LiAgF2 (space group R-3m), (11-20) surface / r2SCAN / γ_surf: 0.4 J/m2
Ba₃InRuIrO₉ (space group P6₃mc) / r2SCAN / spacing between the uppermost valence band and the next one of like spin: 0.00 eV
LaPd₂As₂(0 0 1) slab (space group I4/mmm), terminated by a half-occupied layer of La, with As beneath / r2SCAN / out-of-plane displacement of outer lanthanum atoms (positive away from the slab centre): -0.43 Å
PtCuPTe₂ (space group Cmc2₁), +2% biaxial strain in the (100) plane, other dimensions held / PBEsol / mean density of states in a window of roughly ±0.2 eV centred on E_F: 0.270 states/eV per atom / total energy per atom referenced to zero strain: 11.44 meV per atom / average of the two in-plane principal stresses (tension taken as positive): 4.171 GPa
ZnSn₄ (space group I4/mmm) / r2SCAN / zinc 3d occupation number per atom: 9.9 / normalized first moment of the occupied Zn 3d projected density of states about E_F: -7.86 eV / tin 5s occupation number per atom: 1.6 / normalized first moment of the occupied Sn 5s projected density of states about E_F: -6.99 eV / tin 5p occupation number per atom: 2.6 / normalized first moment of the occupied Sn 5p projected density of states about E_F: -3.16 eV
Y₂Pd (space group I4/mmm) / r2SCAN / density of states at the Fermi level: 0.65 per eV per atom
SrPdAgZn (space group R3m) / r2SCAN / density of states at the Fermi level: 0.39 per eV per atom
Ta₂Mo₂CN₃ (space group P3m1), Va_{Mo}× (next to 6 N), 32-atom cell, from the pure elements / SevenNet-0 (machine-learned potential) / formation energy: 0.9 eV
Na₂CaCeSe₄ (space group P2/m) / r2SCAN+rVV10 / m*_DOS (electrons): 42 m_e / N_c at 300 K: 6.8e+21 cm⁻³ / spacing of the two lowest CBs: 0.00 eV / hole eff. mass: 1.9 m_e / valence band DOS mass: 4.2 m_e / 300 K effective density of valence-band states N_V: 2.1e+20 cm⁻³
Mg₈Pd₂Ag₄SnSi (space group C2/m), at 9 GPa / PET-MAD-S 1.6 (machine-learned potential) / volume per atom: 16 Å^3/atom
Na₂RhH₅ (space group Pnma) / r2SCAN shifted to the HSE06 gap / absorption threshold for vertical transitions at α = 1 μm⁻¹: 4.14 eV / calculated absorption edge offset above E_g: 0.18 eV / absorption threshold for vertical transitions at α = 10 μm⁻¹: 4.23 eV / α_dir(589 nm): 0.00 per μm / η_max of an ideal 0.5 μm thick solar cell (direct transitions only): 0.0 %
ZrPd₆Ag (space group P4/mmm) / r2SCAN / shear modulus μ: 53.1 GPa / E-modulus: 144 GPa / Poisson ratio: 0.36 / mass density: 11 g/cm3 / bulk modulus under hydrostatic loading: 166 GPa / universal anisotropy factor A_U: 1.8
MgPdPt6 (space group P4/mmm) / r2SCAN / palladium 4d density of states at the Fermi energy per eV per palladium atom: 1.02 / platinum 5d density of states at the Fermi energy per eV per platinum atom: 1.06
CoAl₂S₄ (space group I4₁/amd), Ge_{Al}, 1 in 8 / GAM (remark: not the ground state) / net magnetic moment of the simulation cell (spin only): 11 μB / highest spin magnetic moment among all atomic sites: 2.273 μB
Pd₂Pt₄Cu₃ (space group P3m1) / r2SCAN / σ_abs/V for a small spherical nanoparticle in water at λ = 400–700 nm: 17 μm²/μm³ / σ_abs/V for a small spherical nanoparticle in water at λ = 700–1350 nm: 3.1 μm²/μm³
Y₂Pd₃In₅ (space group Cmc2₁) / r2SCAN / plasma energy: 3.41 eV / √⟨v_F²⟩: 4.68 ×10⁵ m/s / λ × ρ_0: 21.3 ×10⁻¹⁶ Ω m² / plasma frequency along the direction where it is lowest: 1.91 eV / maximum plasma energy ħω_p: 4.84 eV / product of bulk resistivity and mean free path (ρ_0λ) along the optimal axis: 11.3 ×10⁻¹⁶ Ω m²
Ag4GaAl3 (space group C2/m) / r2SCAN / worst-axis resistivity scaling figure of merit ρ_0 × λ: 14.0 ×10⁻¹⁶ Ω m²
ScCuGa (space group P6̄m2) / r2SCAN / mean Bader charge on scandium atoms: 1.56 e / mean Bader charge on copper atoms: -0.80 e / mean Bader charge on gallium atoms: -0.77 e
MgZn₃O₄ (space group Pmn2₁), Va_{Zn}, site 2a at 0 0.83 0.5 / r2SCAN with HSE06 band edges / zero-phonon line (ZPL) for electron capture at q = -1: 1.31 eV / structural relaxation energy after a defect of charge -1 captures an electron: 0.67 eV / ⟨ħω⟩ (e⁻ capture, initial q = -1): 54 meV / lower bound on the electron–phonon coupling strength (Huang–Rhys S) for electron capture at defect charge -1: 12.3 / classical electron capture barrier for charge state -1: 0.15 eV / luminescence band maximum for radiative capture of an electron by the defect with charge -1: 0.64 eV
Al₅P₃Se₃ (space group Pmm2) / r2SCAN / B_0: 61 GPa
C14 Laves phase TiCr₂(101̄0) slab, 12.5 Å film / PBEsol / workfunction: 4.1 eV
AgCuSbO₄ (space group Imma) / r2SCAN / Ag-projected mean phonon frequency: 93 cm^-1 / Cu-projected mean phonon frequency: 200 cm^-1 / Sb-projected mean phonon frequency: 223 cm^-1 / O-projected mean phonon frequency: 445 cm^-1
Sc₃As₂Te(101̄0) slab (space group P6₃/mmc) / r2SCAN / workfunction: 3.8 eV
Ti4NiGaN2 (space group P-6m2), Ge substituting for Ga, 1 in 4 / HSE06 / substitution energy E_sub: -0.1 eV
Pd₂ZnAl₄ (space group P4/mmm) / r2SCAN / wavelength of the reflectance dip: 650 nm / dip reflectivity R_dip: 48 %
wurtzite AlN, Si_{Al}–Va_{N} pair / HSE06 (remark: Si_Al–v_N(-4) may not be converged) / pair binding energy (E_F at the CBM, positive if bound): 2.68 eV
Ba₃In₂P₄ (space group C2/c), In_{P}, site 8f at 0.12 0.33 0.03 / r2SCAN+rVV10 with HSE06 band edges (remark: further charges may be stable) / (4+/2+) level relative to the valence band maximum: 0.07 eV / (4+/2+) level's depth below the conduction band minimum: 1.75 eV / (2+/+) level relative to the valence band maximum: 0.13 eV / (2+/+) level's depth below the conduction band minimum: 1.69 eV / (+/0) level relative to the valence band maximum: 0.46 eV / (+/0) level's depth below the conduction band minimum: 1.36 eV
Mg₂V₄CN (space group P3̄m1) / HSE06 / frequency of the lowest Γ-point optical mode (negative values denote imaginary frequencies): 75.00 cm^-1
Ca₂CrAsO₆ (space group P2₁/m) / r2SCAN+U / hole effective mass along b: 3.2 m_e / hole mass 6° off the ab-plane normal: 4.7 m_e / m_h at 6° to [100]: 16 m_e
non-crystalline Si₂₅.₁Al₁₄.₁O₃₉.₅N₂₁.₃ / HSE06 (remark: a learned potential made the glass) / calculated band gap E_g including band-tail states: 4.783 eV
BaAuP (space group P6₃/mmc) / r2SCAN+rVV10 / density of states at the Fermi level: 0.078 per eV per atom
Ag₂GaBS₄ (space group I4̄), holes / HSE06 + spin-orbit coupling / peak τ-scaled power factor σS²/τ at 300 K: 21 ×10¹⁰ W/(m K² s) / peak τ-scaled power factor σS²/τ at 600 K: 51 ×10¹⁰ W/(m K² s) / peak τ-scaled power factor σS²/τ at 900 K: 64 ×10¹⁰ W/(m K² s)